Computed values

hcp Al (P63/mmc), +1.6% uniaxial strain along [0001], other dimensions held
functional: vdW-DF2
near-Fermi-level density of states (DOS, window half-width ≈ 0.2 eV): 0.432 states/eV per atom
Fermi velocity averaged over the Fermi surface: 15.29 10⁵ m/s
stress along the uniaxial loading direction (positive for tension): 1.222 GPa

AgPdSc (Cmcm, No. 63), +4.5% shear strain between [010] and [100]
functional: optB88-vdW
near-Fermi-level density of states (DOS, window half-width ≈ 0.2 eV): 0.499 states/eV per atom

Cs5HBr4 (I4/mmm), (100) surface, 10.1 Å film
functional: r2SCAN
E_vac − E_CBM: 0.9 eV

ordered TaTe₁.₅S₀.₅ (P1̄, No. 2)
functional: r²SCAN+rVV10
bulk modulus: 40 GPa

Ag₂BaSe₂ (P3̄m1, No. 164), mobile holes (h⁺)
functional: HSE06 + SOC
(S²σ/τ)_max at T = 300 K: 8.2 ×10¹⁰ W/(m K² s)
(S²σ/τ)_max at T = 600 K: 31 ×10¹⁰ W/(m K² s)
(S²σ/τ)_max at T = 900 K: 59 ×10¹⁰ W/(m K² s)

EuGa2O4 (Ama2)
functional: HSE06
calculated VBM–CBM gap: 1.0 eV

O₃Rb₂Sn₂ (R3̄m, No. 166)
functional: r2SCAN
√⟨u_c²⟩ of Rb at 298 K: 0.145 Å
rms thermal displacement of Rb atoms normal to the c axis at 298 K: 0.128 Å
√⟨u_c²⟩ of Sn at 298 K: 0.112 Å
rms thermal displacement of Sn atoms normal to the c axis at 298 K: 0.098 Å
√⟨u_c²⟩ of O at 298 K: 0.199 Å
rms thermal displacement of O atoms normal to the c axis at 298 K: 0.125 Å

Ba8Bi5As (I-4)
functional: r²SCAN+rVV10
calculated VBM–CBM gap: 0.0 eV